First-principles data

Compound	Space group	Theory	Result
MnReIr10	C2/m	HSE06	cell volume V (Z = 2) 336.9 Å³
C10H10FeN4O10	P-1	r2SCAN+rVV10	unit cell volume (35 atoms) 337.4 Å³
SrAl4	I4/mmm	PBE+D3(BJ)	volume of the unit cell (Z = 2) 215.8 Å³
La3YO	Pm-3m	WC	cell volume V (5 atoms) 132.3 Å³
KYSe2	R3m	BLYP	cell volume V (hexagonal axes, Z = 3) 374.6 Å³
ZrSnSe2Te2	P2/m	r2SCAN+rVV10	conventional cell volume 178.0 Å³; number of formula units Z 1; volume per atom 29.67 Å³
Te	Pm-3m	r2SCAN	unit cell volume 32.44 Å³; number of atoms in the cell 1; volume per atom 32.44 Å³
Sc3In4Si2	P-62m	r2SCAN	unit cell volume 189.9 Å³; number of atoms in the cell 9
Pd5Cl14	P-1	r2SCAN+rVV10	unit cell volume 442.3 Å³; number of atoms in the cell 19
Rb3Ti3O(PO4)3(P2O7)	Pca21	r2SCAN0	conventional cell volume 1690 Å³; number of atoms in the cell 124
Ca2Ni3PtSn4	P-4m2	r2SCAN	unit cell volume (10 atoms) 202.6 Å³
Zn2CdAl2	I4/mmm	r2SCAN+SOC	volume of the unit cell (10 atoms) 180.4 Å³